First-principles data

| crystal | space group | theory | remark | result |
|---|---|---|---|---|
| triclinic Al$_{8}$FH$_{47}$Li$_{8}$Rb$_{16}$ | #1 | r2SCANh | - | cell volume V 1161 Å³; number of atoms in the cell 80 |
| monoclinic AlGa$_{2}$In$_{3}$N$_{6}$ | #8 | PET-OMAD-S (machine-learned potential) | - | cell volume V (Z = 2) 314.5 Å³; volume per atom 13.11 Å³ |
| trigonal Se$_{2}$SnZn | #156 | PBEsol+D3(BJ) | - | cell volume V (Z = 2) 202.7 Å³ |
| cubic CuGaPdSc | #216 | r²SCAN | - | cell volume V 244.6 Å³; number of atoms in the cell 16; volume per atom 15.29 Å³ |
| cubic CoInMn$_{2}$ | #216 | GGA-PBEsol | doubtful | cell volume V 212.0 Å³; number of formula units Z 4 |
| cubic Pd$_{3}$Zr | #221 | GGA-PBEsol | - | cell volume V 62.51 Å³; number of atoms in the cell 4 |
| SnCd2Se2Te | P3m1 | GGA-PBEsol | - | cell volume V (6 atoms) 150.5 Å³ |
| monoclinic InPd$_{4}$Pt$_{2}$ | #12 | PET-MAD-S 1.6 (machine-learned potential) | - | cell volume V 218.4 Å³; number of formula units Z 2 |
| orthorhombic CaSi$_{2}$Y | #38 | r2SCAN+rVV10 | - | cell volume V (8 atoms) 178.4 Å³ |
| h-MgO | #194 | GGA-PBE | - | cell volume V (Z = 2) 45.32 Å³ |
| InP | - | PET-MAD-S 1.6 (machine-learned potential) | - | cell volume V 205.7 Å³; number of formula units Z 4 |
| rhombohedral O$_{3}$Sc$_{2}$ | #167 | rigid-ion Morse (force field) | - | cell volume V (hexagonal axes, Z = 6) 352.3 Å³ |
| Sr3Mg2In3 | Cmcm | r²SCAN | - | cell volume V 1030 Å³; number of atoms in the cell 32; volume per atom 32.20 Å³ |
| tetragonal Pb$_{2}$SSe | #123 | GGA-PBEsol | - | cell volume V 108.3 Å³; number of formula units Z 1; volume per atom 27.08 Å³ |
| triclinic AgAu$_{3}$Ta$_{8}$ | #1 | EAM (force field) | doubtful: it relaxed to a cell whose proportions differ from the given one's by over 8% | cell volume V (Z = 1) 220.2 Å³ |
| monoclinic Na$_{3}$O$_{6}$PuY$_{2}$ | #12 | r²SCAN | - | cell volume V (24 atoms) 340.8 Å³ |